Calculated properties

| Compound | Space group | Functional | Electronic permittivity | Refractive index | Birefringence | Reflectance below the gap | Electronic polarisability [Å³ per formula unit] |
|---|---|---|---|---|---|---|---|
| monoclinic VGaZnO4 | #12 | HSE06 | 4.02 | 2.01 | 0.081 | 0.112 | 8.83 |